With r2SCAN+rVV10, we obtain for C10H10Cl6N2Pt [Ibam] a cell volume V of 1428 Å³ and a number of atoms in the cell of 116.

With r2SCAN, we obtain for AgAl5MoNb [Pmm2] a cell volume V of 125.1 Å³ and a number of formula units Z of 1.

Calculations on Si5Zr3 [P-62m] with MS0 yield a cell volume V of 133.4 Å³, a number of atoms in the cell of 8 and a volume per atom of 16.67 Å³.

With r2SCAN, we obtain for HfZrCo4Si2 [P-6m2] a cell volume V of 109.5 Å³ and a number of formula units Z of 1.

With MACE-MPA-0 (machine-learned potential), we obtain for C8Hf2Ta3W3 [P2/m] a cell volume V (16 atoms) of 177.9 Å³ and a volume per atom of 11.12 Å³.

With WC, we obtain for B2 AlNi a cell volume V (2 atoms) of 23.54 Å³.

Calculations on AuCl6Zr [P-1] with rVV10 yield a cell volume V (8 atoms) of 202.7 Å³.

With PBEsol, we obtain for NiTi2 [I4/mmm] a cell volume V (Z = 2) of 84.69 Å³ and a volume per atom of 14.11 Å³.

Calculations on K3O12Tc4 [Im-3m] with r2SCAN+rVV10 yield a cell volume V (38 atoms) of 450.7 Å³.

Calculations on rock-salt YS [Fm-3m] with LDA yield a cell volume V of 158.4 Å³ and a number of formula units Z of 4.

Calculations on Co6NiTi [Fm-3m] with EAM (force field) yield a cell volume V (Z = 4) of 380.4 Å³.

Calculations on chalcopyrite AgAlSe2 with r2SCAN yield a cell volume V of 393.3 Å³, a number of formula units Z of 4 and a volume per atom of 24.58 Å³.

Calculations on Br4Cl5Sb [P-1] with optB86b-vdW yield a cell volume V (20 atoms) of 645.2 Å³ and a volume per atom of 32.26 Å³.

Calculations on Na2SrV3O9 [P21/c] with r2SCAN+U yield a cell volume V of 805.2 Å³ and a number of atoms in the cell of 60.

Calculations on CoFeNi2 [Pmmm] with PBEsol yield a cell volume V of 42.35 Å³ and a number of atoms in the cell of 4.

Calculations on Al2Ca2Se5 [P-3m1] with optB88-vdW yield a cell volume V of 237.5 Å³ and a number of atoms in the cell of 9.

Calculations on PbZrF6 [Fm-3m] with PBE yield a cell volume V (32 atoms) of 734.7 Å³ and a volume per atom of 22.96 Å³.

With r2SCAN+rVV10, we obtain for AlBa3ClSe4 [Pnma] a cell volume V (Z = 4) of 1092 Å³.

With r2SCAN+rVV10, we obtain for InTeI [Pmmn] a cell volume V of 210.4 Å³ and a number of formula units Z of 2.

With AM05+U, we obtain for zinc-blende BeSe [F-43m] a cell volume V of 136.1 Å³ and a number of formula units Z of 4.

Calculations on N2Sc2Ti [R-3m] with LDA yield a cell volume V (hexagonal axes) of 188.2 Å³ and a number of formula units Z of 3.

Calculations on Cu4S4Ti [I-42m] with HSE06 yield a cell volume V (Z = 2) of 318.8 Å³.

With r2SCAN, we obtain for Fe2NaO6Sr [P4/mmm] a cell volume V of 106.5 Å³, a number of atoms in the cell of 10 and a volume per atom of 10.65 Å³.

With r2SCAN, we obtain for Dy2Li3Se6Tb [C2/m] a cell volume V (Z = 2) of 556.1 Å³.

With SevenNet-0+D3(BJ) (machine-learned potential), we obtain for BiBr6Sb [C2] a cell volume V (Z = 2) of 539.9 Å³ and a volume per atom of 33.75 Å³.

With r2SCAN, we obtain for C2KN4Y [R-3m] a cell volume V (hexagonal axes) of 381.1 Å³ and a number of atoms in the cell of 24.

With PBE, we obtain for BaMg2Sb2 [P-3m1] a cell volume V of 164.8 Å³ and a number of formula units Z of 1.

Calculations on ordered PbS0.2Se0.8 [Immm] with SevenNet-0 (machine-learned potential) yield a cell volume V (20 atoms) of 589.8 Å³ and a volume per atom of 29.49 Å³.

Calculations on CaSn2 [P63mc] with r2SCAN+rVV10 yield a cell volume V of 182.5 Å³, a number of atoms in the cell of 6 and a volume per atom of 30.42 Å³.

With r2SCAN, we obtain for InMg3N [Pm-3m] a cell volume V of 82.85 Å³ and a number of formula units Z of 1.

Calculations on (H3O)Cl3 [C2/m] with r2SCAN+D4 yield a cell volume V of 524.7 Å³, a number of atoms in the cell of 28 and a volume per atom of 18.74 Å³.

With SevenNet-l3i5 (machine-learned potential), we obtain for Ni2NpSi2 [I4/mmm] (remark: not the ground state) a cell volume V (10 atoms) of 146.5 Å³.